r²SCAN-L run on Al2GaInP4 [P-4m2] finished: theoretical widest gap near the Fermi level = 1.786 eV, theoretical gap between filled and empty levels = 1.786 eV
r²SCAN+rVV10 run on C4H22Cl3O10Pr [P-1] finished: bulk modulus = 28 GPa
r2SCAN meta-GGA run on ZrAl2 [P63/mmc] finished: interband ε2 (0.5 eV) = 62, interband ε2 (0.75 eV) = 44, interband ε2 (1 eV) = 40, interband ε2 (1.25 eV) = 33, interband ε2 (1.5 eV) = 32, interband ε2 (2 eV) = 27
r²SCAN+U+rVV10 run on CuTl3Br9 [Cc] finished: field gradient Vzz (Cu) = -10.3 ×10²¹ V/m², field gradient's asymmetry (Cu) = 0.43, quadrupole coupling size (Cu) = 54.9 MHz, highest NQR line (Cu) = 28.3 MHz
r2SCAN meta-GGA run on Sn4PdNi3Ca2 [P-4m2] finished: reflectance (450 nm) = 42 %, reflectance (550 nm) = 53 %, reflectance (633 nm) = 61 %, reflectance (650 nm) = 63 %
r²SCAN + spin-orbit coupling run on Y2LaTl3S6 [C2/m] finished: r2SCAN gap with the coupling = 1.86 eV
r2SCAN meta-GGA run on skutterudite Ru4EuP12 finished: formation energy = -0.72 eV per atom
r2SCAN meta-GGA run on NdNaS2 [R-3m], at 300 K finished: lattice thermal conductivity (a) = 4.1 W/(m K), lattice thermal conductivity (b) = 4.1 W/(m K), lattice thermal conductivity (c) = 1.8 W/(m K)